We ran r2SCAN on MnFe2GaN (C2/m) and found that its hull distance is 145 meV/atom, its cohesive energy is 4.24 eV per atom, its density of states at the Fermi level is 0.52 per eV per atom, its unrenormalized Sommerfeld coefficient γ0 is 6.15 mJ/(mol K²) and its calculated density is 7.22 g/cc. When Co4PdPt (Cm) is calculated with PBEsol+DMFT, the coefficient of the T-linear term in the electronic heat capacity is 131.58 mJ/(mol K²). We ran r2SCAN, harmonic on SrTiTeO6 (P-31c) and found that its ω_upper/ω_lower of the lowest phonon gap (r2SCAN, 1 if none) is 1.1, its ZPVE (r²SCAN) is 70.6 meV/atom and its lattice vibrational entropy (r2SCAN, T = 298 K) is 171.9 J/(mol K). We ran r2SCAN on Sr8CoMn2N8 (C2/m) and found that its hull distance is 0.0 meV/atom, its cohesive energy is 4.21 eV per atom, its density of states at the Fermi level is 0.22 per eV per atom, its unrenormalized Sommerfeld coefficient γ0 is 9.7 mJ/(mol K²) and its calculated density is 4.58 g/cc. When Rh2PtGa2 (P-3m1) is calculated with r2SCAN, the hull distance is 83 meV/atom, the cohesive energy is 4.99 eV per atom, the density of states at the Fermi level is 0.42 per eV per atom, the unrenormalized Sommerfeld coefficient γ0 is 5.00 mJ/(mol K²), the calculated density is 11.77 g/cc and the formation energy E_f calculated with spin–orbit coupling (SOC) is -0.522 eV per atom. We ran r2SCAN on Cu3PtO6 (R3) and found that its vibrational contribution to the entropy at 50 K is 9 J/(mol K), its vibrational contribution to the entropy at 100 K is 38 J/(mol K), its vibrational contribution to the entropy at 200 K is 113 J/(mol K), its vibrational contribution to the entropy at 298 K is 182 J/(mol K), its vibrational contribution to the entropy at 600 K is 333 J/(mol K) and its vibrational contribution to the entropy at 1000 K is 455 J/(mol K). When Mn(SeO3)2 (P21/c) is calculated with r2SCAN+U, the vibrational contribution to the entropy at 50 K is 11.7 J/(mol K), the vibrational contribution to the entropy at 100 K is 41.4 J/(mol K), the vibrational contribution to the entropy at 200 K is 106.2 J/(mol K), the vibrational contribution to the entropy at 298 K is 163.8 J/(mol K), the vibrational contribution to the entropy at 600 K is 293.4 J/(mol K) and the vibrational contribution to the entropy at 1000 K is 401.4 J/(mol K). When non-crystalline ITZO (In:Zn:Sn = 61:28:11) is calculated with r2SCAN+rVV10 (remark: a learned potential made the glass), the phonon contribution to the entropy at room temperature is 2.72 k_B per atom and the energy of zero-point motion is 59.9 meV/atom. We ran r2SCAN on Ba14SrMg (Amm2) and found that its hull distance is 11 meV/atom, its cohesive energy is 2.01 eV per atom, its density of states at the Fermi level is 0.84 per eV per atom, its unrenormalized Sommerfeld coefficient γ0 is 31.8 mJ/(mol K²) and its calculated density is 3.39 g/cc. When Nb6MoRu3 (P2_1/m) is calculated with r2SCAN, the hull distance is 12 meV/atom, the cohesive energy is 6.58 eV per atom, the density of states at the Fermi level is 0.39 per eV per atom, the unrenormalized Sommerfeld coefficient γ0 is 9.3 mJ/(mol K²) and the calculated density is 9.73 g/cc. We ran r2SCAN on La2FeGa2Ge4 (I4/mmm) and found that its hull distance is 111 meV/atom, its cohesive energy is 4.22 eV per atom, its density of states at the Fermi level is 0.45 per eV per atom, its unrenormalized Sommerfeld coefficient γ0 is 9.45 mJ/(mol K²) and its calculated density is 6.99 g/cc. We ran PET-OMat, harmonic, on a structure that the potential relaxed and DFT didn't on YV5Co3 (Pmm2) and found that its ω_upper/ω_lower of the lowest phonon gap (MLIP, 1 if none) is 1, its EZP (ML potential) is 36.0 meV/atom and its vibrational contribution to the entropy at T = 298 K (ML potential) is 265.5 J/(mol K). We ran r2SCAN on Pd2Ag (C2/m) and found that its hull distance is 30 meV/atom, its cohesive energy is 3.71 eV per atom, its density of states at the Fermi level is 0.95 per eV per atom, its unrenormalized Sommerfeld coefficient γ0 is 6.69 mJ/(mol K²) and its calculated density is 11.32 g/cc. We ran r2SCAN on Sr2Au2Ga3 (C2/m) and found that its hull distance is 83 meV/atom, its cohesive energy is 3.30 eV per atom, its density of states at the Fermi level is 0.32 per eV per atom, its unrenormalized Sommerfeld coefficient γ0 is 5.32 mJ/(mol K²), its calculated density is 7.50 g/cc and its formation energy E_f calculated with spin–orbit coupling (SOC) is -0.604 eV per atom. We ran r2SCAN on MgHf2Ag (P4mm) and found that its hull distance is 8 meV/atom, its cohesive energy is 4.42 eV per atom, its density of states at the Fermi level is 0.31 per eV per atom, its unrenormalized Sommerfeld coefficient γ0 is 2.96 mJ/(mol K²), its calculated density is 9.85 g/cc and its formation energy E_f calculated with spin–orbit coupling (SOC) is -0.097 eV per atom. We ran r2SCAN+rVV10 on NaAmSe2 (R-3m) and found that its hull distance is 0.0 meV/atom, its cohesive energy is 4.00 eV per atom, its density of states at the Fermi level is 0.62 per eV per atom, its unrenormalized Sommerfeld coefficient γ0 is 5.88 mJ/(mol K²), its calculated density is 6.72 g/cc and its formation energy E_f calculated with spin–orbit coupling (SOC) is -1.741 eV per atom. When Ni2PtIn (I4/mmm) is calculated with r2SCAN, the hull distance is 126 meV/atom, the cohesive energy is 4.53 eV per atom, the density of states at the Fermi level is 0.69 per eV per atom, the unrenormalized Sommerfeld coefficient γ0 is 6.56 mJ/(mol K²), the calculated density is 12.79 g/cc and the formation energy E_f calculated with spin–orbit coupling (SOC) is -0.181 eV per atom. We ran r2SCAN on TbCo9Si4 (I4/mcm) and found that its hull distance is 7 meV/atom, its density of states at the Fermi level is 0.34 per eV per atom, its unrenormalized Sommerfeld coefficient γ0 is 11.1 mJ/(mol K²), its calculated density is 7.89 g/cc and its net moment of the non-4f electrons is 10.05 μB per formula unit. When Nb12MoW3 (I4/mmm) (+0.5% biaxial strain in the (001) plane) is calculated with PBEsol+DMFT, the coefficient of the T-linear term in the electronic heat capacity is 46.86 mJ/(mol K²). When VCo2Ga(110) (Fm-3m) (6.0 Å thick layer) is calculated with PBEsol+DMFT, the coefficient of the T-linear term in the electronic heat capacity is 14.072 mJ/(mol K²). We ran r2SCAN on Sc6Fe2Bi (Immm) and found that its hull distance is 73 meV/atom, its cohesive energy is 4.18 eV per atom, its density of states at the Fermi level is 0.63 per eV per atom, its unrenormalized Sommerfeld coefficient γ0 is 13.50 mJ/(mol K²), its calculated density is 5.09 g/cc and its formation energy E_f calculated with spin–orbit coupling (SOC) is -0.190 eV per atom. We ran PBEsol+DMFT on ScTiN (P3m1) (lattice fixed to that of ScZrN) and found that its coefficient of the T-linear term in the electronic heat capacity is 7.302 mJ/(mol K²). When Na2CuSbS4 (Amm2) is calculated with PBEsol+DMFT, the coefficient of the T-linear term in the electronic heat capacity is 8.504 mJ/(mol K²). When Co5Al (P4/mmm) is calculated with PBEsol+DMFT, the coefficient of the T-linear term in the electronic heat capacity is 203.34 mJ/(mol K²).